First-principles data

1. ZnPS₃/phosphorene bilayer: r2SCAN+rVV10 with HSE06 band edges (remark: this method failed a lab check: barrier for holes) valence band step from ZnPS₃ to phosphorene 1.377 eV
2. PtS₂/WS₂ bilayer: r2SCAN+rVV10 with HSE06 band edges (remark: this method failed a lab check: barrier for holes) valence band step from PtS₂ to WS₂ 1.03 eV
3. MoSeTe on WTe2: r2SCAN+rVV10 with HSE06 band edges (remark: this method failed a lab check: barrier for holes) valence band step from MoSeTe to WTe₂ 0.286 eV
4. In2Se3-tet/MoSeTe bilayer: r2SCAN+rVV10 with HSE06 band edges (remark: this method failed a lab check: barrier for holes) valence band step from In₂Se₃-tet to MoSeTe 0.474 eV
5. PtSSe/Mo₀.₇₅W₀.₂₅S₂ bilayer: r2SCAN+rVV10 with HSE06 band edges (remark: this method failed a lab check: barrier for holes) valence band step from PtSSe to Mo₀.₇₅W₀.₂₅S₂ -0.106 eV
6. MoSe₂/phosphorene bilayer: r2SCAN+rVV10 with HSE06 band edges (remark: this method failed a lab check: barrier for holes) valence band step from MoSe₂ to phosphorene 0.238 eV